{"formula": "RuCoBaGe₂", "sg": "#119", "xc": "DFT-r2SCAN", "energy above hull (E_hull) [meV/atom]": 53, "cohesive energy Ec [eV atom⁻¹]": 4.57, "total density of states (TDOS) at EF [per eV per atom]": 0.45, "unenhanced Sommerfeld coefficient γ [mJ/(mol K²)]": 5.35, "mass density [g/cm3]": 7.19}
{"formula": "Sr10Fe10O29", "sg": "Pmmm", "xc": "r2SCAN+U", "energy above hull (E_hull) [meV/atom]": 7, "total density of states (TDOS) at EF [per eV per atom]": 0.10, "unenhanced Sommerfeld coefficient γ [mJ/(mol K²)]": 11.8, "mass density [g/cm3]": 5.48}
{"formula": "AuPd₁₂Mg₃", "sg": "#123", "xc": "DFT-r2SCAN", "energy above hull (E_hull) [meV/atom]": 17, "cohesive energy Ec [eV atom⁻¹]": 3.98, "total density of states (TDOS) at EF [per eV per atom]": 0.94, "unenhanced Sommerfeld coefficient γ [mJ/(mol K²)]": 35.5, "mass density [g/cm3]": 10.52, "formation energy with SOC [eV atom⁻¹]": -0.369}
{"formula": "Ir₃MnZr₄", "sg": "#139", "xc": "DFT-r2SCAN", "energy above hull (E_hull) [meV/atom]": 114, "cohesive energy Ec [eV atom⁻¹]": 6.60, "total density of states (TDOS) at EF [per eV per atom]": 0.85, "unenhanced Sommerfeld coefficient γ [mJ/(mol K²)]": 16.00, "mass density [g/cm3]": 11.45, "formation energy with SOC [eV atom⁻¹]": -0.678}
{"formula": "In₂ZnPt₂NiZr₃", "sg": "#38", "xc": "DFT-r2SCAN", "energy above hull (E_hull) [meV/atom]": 0.0, "cohesive energy Ec [eV atom⁻¹]": 5.17, "total density of states (TDOS) at EF [per eV per atom]": 0.30, "unenhanced Sommerfeld coefficient γ [mJ/(mol K²)]": 6.39, "mass density [g/cm3]": 10.35, "formation energy with SOC [eV atom⁻¹]": -0.797}
{"formula": "IrRu₂YC", "sg": "#123", "xc": "DFT-r2SCAN", "energy above hull (E_hull) [meV/atom]": 92, "cohesive energy Ec [eV atom⁻¹]": 6.60, "total density of states (TDOS) at EF [per eV per atom]": 0.33, "unenhanced Sommerfeld coefficient γ [mJ/(mol K²)]": 3.90, "mass density [g/cm3]": 11.54, "formation energy with SOC [eV atom⁻¹]": -0.292}
{"formula": "K₂Rb₂F₅", "sg": "#64", "xc": "DFT-r2SCAN", "energy above hull (E_hull) [meV/atom]": 55, "cohesive energy Ec [eV atom⁻¹]": 3.41, "total density of states (TDOS) at EF [per eV per atom]": 1.17, "unenhanced Sommerfeld coefficient γ [mJ/(mol K²)]": 24.93, "mass density [g/cm3]": 3.29}
{"formula": "Mn3PtTe8", "sg": "R-3m", "xc": "r2SCAN+rVV10", "energy above hull (E_hull) [meV/atom]": 36, "cohesive energy Ec [eV atom⁻¹]": 3.42, "total density of states (TDOS) at EF [per eV per atom]": 0.40, "unenhanced Sommerfeld coefficient γ [mJ/(mol K²)]": 11.2, "mass density [g/cm3]": 7.08, "formation energy with SOC [eV atom⁻¹]": -0.377}
{"formula": "AlMg₄Ba₂Ge₃", "sg": "#115", "xc": "DFT-r2SCAN", "energy above hull (E_hull) [meV/atom]": 63, "cohesive energy Ec [eV atom⁻¹]": 3.06, "total density of states (TDOS) at EF [per eV per atom]": 0.34, "unenhanced Sommerfeld coefficient γ [mJ/(mol K²)]": 8.0, "mass density [g/cm3]": 4.08}
{"formula": "Pd₁₂Hf₃Mg", "sg": "#123", "xc": "DFT-r2SCAN", "energy above hull (E_hull) [meV/atom]": 0.0, "cohesive energy Ec [eV atom⁻¹]": 5.18, "total density of states (TDOS) at EF [per eV per atom]": 0.29, "unenhanced Sommerfeld coefficient γ [mJ/(mol K²)]": 10.9, "mass density [g/cm3]": 12.17, "formation energy with SOC [eV atom⁻¹]": -0.801}
{"formula": "MgMoPt6", "sg": "P4/mmm", "xc": "DFT-r2SCAN", "energy above hull (E_hull) [meV/atom]": 1, "cohesive energy Ec [eV atom⁻¹]": 5.66, "total density of states (TDOS) at EF [per eV per atom]": 0.52, "unenhanced Sommerfeld coefficient γ [mJ/(mol K²)]": 9.92, "mass density [g/cm3]": 17.62, "formation energy with SOC [eV atom⁻¹]": -0.462}
{"formula": "MgGa5O8", "sg": "F-43m", "xc": "DFT-r2SCAN", "energy above hull (E_hull) [meV/atom]": 117, "cohesive energy Ec [eV atom⁻¹]": 4.84, "total density of states (TDOS) at EF [per eV per atom]": 0.09, "unenhanced Sommerfeld coefficient γ [mJ/(mol K²)]": 2.9, "mass density [g/cm3]": 5.58}
{"formula": "VOTe", "sg": "#59", "xc": "r2SCAN+rVV10", "energy above hull (E_hull) [meV/atom]": 167, "cohesive energy Ec [eV atom⁻¹]": 4.95, "total density of states (TDOS) at EF [per eV per atom]": 0.31, "unenhanced Sommerfeld coefficient γ [mJ/(mol K²)]": 2.22, "mass density [g/cm3]": 6.14, "formation energy with SOC [eV atom⁻¹]": -1.515}
{"formula": "LaNi2Ga5", "sg": "Immm", "xc": "DFT-r2SCAN", "energy above hull (E_hull) [meV/atom]": 7, "cohesive energy Ec [eV atom⁻¹]": 4.00, "total density of states (TDOS) at EF [per eV per atom]": 0.32, "unenhanced Sommerfeld coefficient γ [mJ/(mol K²)]": 6.08, "mass density [g/cm3]": 7.47}
{"formula": "Zr2SiAsTe2", "sg": "P-4m2", "xc": "r2SCAN+rVV10", "energy above hull (E_hull) [meV/atom]": 14, "cohesive energy Ec [eV atom⁻¹]": 5.12, "total density of states (TDOS) at EF [per eV per atom]": 0.23, "unenhanced Sommerfeld coefficient γ [mJ/(mol K²)]": 3.24, "mass density [g/cm3]": 6.42, "formation energy with SOC [eV atom⁻¹]": -0.976}
{"formula": "In₂PdSr₃", "sg": "#62", "xc": "DFT-r2SCAN", "energy above hull (E_hull) [meV/atom]": 50, "cohesive energy Ec [eV atom⁻¹]": 2.93, "total density of states (TDOS) at EF [per eV per atom]": 0.76, "unenhanced Sommerfeld coefficient γ [mJ/(mol K²)]": 10.74, "mass density [g/cm3]": 4.88}